We ran r²SCAN on NiFe3 (space group I4/mmm) and found that its electron occupation of the 3d subshell per iron atom is 6.7, its occupied Fe 3d band centre relative to EF is -2.88 eV, its electron occupation of the 3d subshell per nickel atom is 8.8 and its occupied Ni 3d band centre relative to EF is -2.45 eV.
We ran r²SCAN on ZnHf2Sb (space group P2_1/m) and found that its Im ε_inter at ħω = 0.5 eV is 30, its Im ε_inter at ħω = 0.75 eV is 24, its Im ε_inter at ħω = 1 eV is 20, its Im ε_inter at ħω = 1.25 eV is 20, its Im ε_inter at ħω = 1.5 eV is 19 and its Im ε_inter at ħω = 2 eV is 15.
We ran r²SCAN+rVV10 on ScAsTe3 (space group Pnma) and found that its bulk modulus K is 25 GPa.
We ran HSE on AgLuO2 (space group P6_3/mmc) and found that its calculated band gap is 3.54 eV.
When the (10-10) surface plane of GaCoZr (space group P-62m) (t_film = 19.8 Å) is calculated with GGA-PBEsol, the N(E) within ~0.2 eV of EF is 0.770 states/eV per atom.
When Pd2Yb5 (space group C2/c) is calculated with r²SCAN, the DOS at the Fermi level is 0.84 per eV per atom.
We ran r²SCAN+rVV10 with HSE06 band edges on cubic Pt(110) on cubic HgF2(110) (remark: this method failed a lab check: a barrier's change between two metals on one substrate) and found that its n-type barrier height is 0.0115 eV and its p-type barrier height is 2.47 eV.
When Pb2MnBr6 (space group C2/m) is calculated with r²SCAN+U+rVV10, the enthalpy of formation is -1.10 eV per atom.
We ran PBEsol+DMFT on Zr(Hf) in Al3NiHf2 (space group R-3m) (on 1 of 8 sublattice sites) and found that its max. long-lived d moment (PM state) is 0.082 μ_B and its maximum short-time (τ = 0) d-shell moment is 1.023 μ_B.
We ran r²SCAN+rVV10 shifted to the HSE06 gap on TaK2Cl6 (space group I4/mmm) and found that its calculated absorption onset energy minus bandgap is 0.27 eV, its photon energy hν at the 10 per micron onset of direct absorption is 2.73 eV, its α at 589 nm (direct transitions only) is 0.44 per μm and its photovoltaic efficiency limit of a 0.5 μm film from direct optical transitions is 7.9 %.
We ran r²SCAN on PtRh2Sr6 (space group P-31m) and found that its bulk resistivity times mean free path along the axis where the product is largest is 41.0 ×10⁻¹⁶ Ω m².
We ran r²SCAN on Al4GaAg5Ba2 (space group Amm2) and found that its spectral reflectance R(λ) at 450 nm is 56 %, its spectral reflectance R(λ) at 550 nm is 55 %, its spectral reflectance R(λ) at 633 nm is 57 % and its spectral reflectance R(λ) at 650 nm is 57 %.
We ran r²SCAN+rVV10 on LiIn3Cl4 (space group Pmn21) and found that its EFG tensor eigenvalue Vzz for Li is 0.067 ×10²¹ V/m², its quadrupole asymmetry parameter for lithium is 0.01, its unsigned quadrupole coupling constant (QCC) of Li is 0.065 MHz and its highest nuclear quadrupole resonance frequency of lithium is 0.032 MHz.
When C13H19BO3 (space group P-1) is calculated with r²SCAN+rVV10, the mean Bader atomic volume of carbon is 9.3 Å3, the mean Bader atomic volume of hydrogen is 6.6 Å3, the mean Bader atomic volume of boron is 2.0 Å3 and the mean Bader atomic volume of oxygen is 15.1 Å3.
We ran r²SCAN on IrFeCa (space group Imma) and found that its DOS at the Fermi level is 0.67 per eV per atom.
We ran r²SCAN on NpRh2Na2S6 (space group C2/m) and found that its ⟨q_Bader⟩(Na) is 0.86 e, its ⟨q_Bader⟩(Rh) is 0.60 e, its ⟨q_Bader⟩(Np) is 1.97 e and its ⟨q_Bader⟩(S) is -0.82 e.
When the (1 0 0) surface plane of RuRb2Cl5Br (space group I4mm) (t_film = 3.5 Å) is calculated with WC, the work function φ is 5.36 eV.
We ran r²SCAN+rVV10 on GaMnSe3 (space group C2/m) and found that its mean Bader atomic volume of manganese is 13.1 Å3, its mean Bader atomic volume of gallium is 14.5 Å3 and its mean Bader atomic volume of selenium is 30.7 Å3.
We ran r²SCAN on Zr3Ga (space group Pm-3n) and found that its electron occupation of the 4d subshell per zirconium atom is 3.1, its occupied Zr 4d band centre relative to EF is -1.53 eV, its electron occupation of the 4s subshell per gallium atom is 1.2, its occupied Ga 4s band centre relative to EF is -6.80 eV, its electron occupation of the 4p subshell per gallium atom is 2.5 and its occupied Ga 4p band centre relative to EF is -2.32 eV.
When InLaO3 (space group P6_3cm) (at 600 kelvin) is calculated with r²SCAN, the median mean free path Λ of thermal energy carriers is 69 nm, the median vg (heat carriers) is 2.8 km/s and the κ-weighted median phonon relaxation time is 23 ps.
We ran HSE on CsBCl3 (space group Pnnm) and found that its calculated band gap is 6.19 eV.
When SrAs2O6 (space group P-31m) (at 300 kelvin) is calculated with r²SCAN, the κL along a in a single 100 nm grain is 12 W/mK, the b-axis κph within one 100 nm crystallite is 12 W/mK and the κL along c in a single 100 nm grain is 4.2 W/mK.
When Ni2NbP2 (space group P-3m1) is calculated with r²SCAN, the C11 is 301 GPa, the C12 is 137 GPa, the C13 is 146 GPa, the C33 is 291 GPa, the C44 is 67.3 GPa and the C14 is 25.5 GPa.
When V(Al) in ordered In0.125Al0.875N (space group Cm) (Wyckoff 2a, (x, y, z) = (0.09, 0, 0.67), μi fixed by the compound's decomposition products) is calculated with r²SCAN with HSE06 band edges, the defect formation energy ΔHD,q (q = +2, EF = EV) is 4.97 eV, the defect formation energy ΔHD,q (q = -2, EF = EV) is 10.19 eV and the defect formation energy ΔHD,q (q = -3, EF = EV) is 13.06 eV.